{"formula": "amorphous arsenic-selenium (36 at.% As and 64 at.% Se)", "xc": "r2SCAN+rVV10", "remark": "a learned potential made the glass; this method failed its lab check; its conductivities tend to be low", "κAF(300 K) [W/m·K]": 0.150, "thermal diffusivity D at T = 300 K [mm²/s]": 0.112}
{"formula": "monoclinic Ca₅CuO₆", "sg": "C2/m", "xc": "DFT (r2SCAN)", "conduction-band effective mass at 6° from the a axis [mₑ]": 31}
{"formula": "rhombohedral Ga₅Al₂P₃Sb₄", "sg": "R3m", "case": "-3% biaxial strain in the (0001) plane", "xc": "DFT-PBEsol", "lowest Γ-point phonon frequency excluding acoustic modes (imaginary reported as negative) [1/cm]": 27.70}
{"formula": "tetragonal CaAu₂Zn₉", "sg": "I4₁/amd", "xc": "DFT (r2SCAN)", "interband ε2 at 3 eV": 13, "interband ε2 at 5 eV": 3.9}
{"formula": "rhombohedral Cs₄SrSn₃Se₉", "sg": "R3", "xc": "hybrid DFT (HSE06)", "calculated band gap Eg [eV]": 2.63}
{"formula": "monoclinic CaY₂F₈", "sg": "C2/m", "xc": "hybrid DFT (HSE06)", "calculated direct band gap [eV]": 9.37, "calculated band gap with SOC [eV]": 9.35}
{"formula": "rhombohedral Rb₄HgBi₂", "sg": "R-3m", "xc": "hybrid DFT (HSE06)", "calculated band gap Eg [eV]": 0.93}
{"formula": "Sr2Pt4ZnAl3", "sg": "P-4m2", "xc": "DFT (r2SCAN)", "spectral width of the indefinite-permittivity range [eV]": 0.00, "mean interband ε″ (800–2500 nm)": 38}
{"formula": "bixbyite diindium trioxide", "case": "indium–oxygen divacancy", "xc": "hybrid DFT (HSE06)", "remark": "shallow levels aren't counted", "minimum stable charge [e]": -1}
{"formula": "orthorhombic Zr₂Ni₃Ir₃", "sg": "Pmmm", "xc": "DFT (r2SCAN)", "Zr 4d orbital occupancy per atom": 3.1, "occupied Zr 4d band center relative to the Fermi level [eV]": -3.21, "Ni 3d orbital occupancy per atom": 8.8, "occupied Ni 3d band center relative to the Fermi level [eV]": -1.93, "Ir 5d orbital occupancy per atom": 8.0, "occupied Ir 5d band center relative to the Fermi level [eV]": -3.01}
{"formula": "monoclinic CsK₂In₃Cl₆", "sg": "C2/m", "xc": "r2SCAN+rVV10", "hole effective mass along the b axis [mₑ]": 1.4, "mh* (∥ c) [mₑ]": 2.4}
{"formula": "orthorhombic Nb₃Pd₇Te₂", "sg": "Immm", "xc": "DFT-PBEsol", "E_f [eV atom⁻¹]": -0.39}